Calculated properties

With r2SCAN + SOC, we obtain for monoclinic RbK2OF (P2_1/m) an electronic band gap at the r2SCAN+SOC level of 1.67 eV.
Calculations on tetragonal Sr4SnTe5 (I4/mmm) with r2SCAN + SOC yield an electronic band gap at the r2SCAN+SOC level of 0.89 eV.
Calculations on Cs2ZnZr2F12·6H2O (P21/c) with r2SCAN + SOC yield an electronic band gap at the r2SCAN+SOC level of 6.12 eV.
Calculations on tetragonal Na2HgSe2 (I4/mmm) with r2SCAN + SOC yield an electronic band gap at the r2SCAN+SOC level of 1.34 eV.
With r2SCAN + SOC, we obtain for rhombohedral Rb4K3LiBr8 (R-3m) an electronic band gap at the r2SCAN+SOC level of 4.75 eV.
With r2SCAN + SOC, we obtain for C7H6ClNO5 (P21) an electronic band gap at the r2SCAN+SOC level of 3.86 eV.
Calculations on triclinic Rb2SbCl3F2 (P-1) with r2SCAN + SOC yield an electronic band gap at the r2SCAN+SOC level of 3.19 eV.
Calculations on SrCa2Se3 (Immm) with r2SCAN + SOC yield an electronic band gap at the r2SCAN+SOC level of 2.40 eV.